DFT results

According to r2SCAN with HSE06 band edges, a nitrogen-on-oxygen substitution in CaZrV2O8 [I-4m2] (8i site at (0.2, 0, 0.66), under the growth conditions most favorable for the defect) (remark: further charges may be stable) has a defect formation energy of the +3 charge state for E_F at the valence band edge of -0.36 eV, a defect formation energy of the +2 charge state for E_F at the valence band edge of 1.10 eV, a defect formation energy of the +1 charge state for E_F at the valence band edge of 2.44 eV, a defect formation energy of the 0 charge state for E_F at the valence band edge of 3.94 eV and a defect formation energy of the -1 charge state for E_F at the valence band edge of 5.88 eV.
According to HSE06 hybrid DFT, ordered Sc0.25In0.25Ga0.5N [R-3m] (ε_biax = -1.2% in the (0001) plane) has a theoretical E_g (direct) of 3.136 eV.